Calculated properties

We ran r2SCAN on Y₃CuIn₃Ge₂ in P6̄2m and found that its permittivity at 633 nm (ε1) is 3.7 and its permittivity at 633 nm (ε2) is 20.

When CaSb₃ in P1̄ is calculated with r²SCAN+rVV10, the permittivity at 633 nm (ε1) is 14 and the permittivity at 633 nm (ε2) is 28.

We ran r2SCAN on Sr3Ag11 in Immm and found that its permittivity at 633 nm (ε1) is -13 and its permittivity at 633 nm (ε2) is 9.0.

When La4IrTeSe2 in P2/m is calculated with r²SCAN+rVV10, the permittivity at 633 nm (ε1) is 5.7 and the permittivity at 633 nm (ε2) is 3.8.

We ran r²SCAN+rVV10 on Y₈Ga₃Te₄Se in R3̄m and found that its permittivity at 633 nm (ε1) is 3.1 and its permittivity at 633 nm (ε2) is 8.6.

When Heusler Ru2TiAl in Fm-3m is calculated with r2SCAN, the permittivity at 633 nm (ε1) is 21 and the permittivity at 633 nm (ε2) is 17.

We ran r2SCAN on TbIrGe₂ in Immm and found that its permittivity at 633 nm (ε1) is 7.8 and its permittivity at 633 nm (ε2) is 14.

We ran r2SCAN on Nb₃Mo₅ in Im3̄m and found that its permittivity at 633 nm (ε1) is -2.2 and its permittivity at 633 nm (ε2) is 25.

When Y₂NiZn in Amm2 is calculated with r2SCAN, the permittivity at 633 nm (ε1) is -5.1 and the permittivity at 633 nm (ε2) is 15.

We ran r2SCAN on ScHfRhPt in F4̄3m and found that its permittivity at 633 nm (ε1) is -7.8 and its permittivity at 633 nm (ε2) is 6.1.

When La₂Au₃Si₃ in Pmmn is calculated with r2SCAN, the permittivity at 633 nm (ε1) is 4.6 and the permittivity at 633 nm (ε2) is 18.

We ran r²SCAN+rVV10 on YTe2 in C2/m and found that its permittivity at 633 nm (ε1) is 13 and its permittivity at 633 nm (ε2) is 9.3.